Calculated properties

crystal, symmetry, functional, unscreened plasma energy of free electrons [eV], least unscreened plasma energy over polarisations [eV], lowest plasmon [eV], sunlight absorbed by an opaque piece [%], daylight through a 10 nm film [%], width of hyperbolic range [eV]
Ti2PdN, Cmcm, r2SCAN, 3.61, 2.66, 12.60, 42, 21, 0.00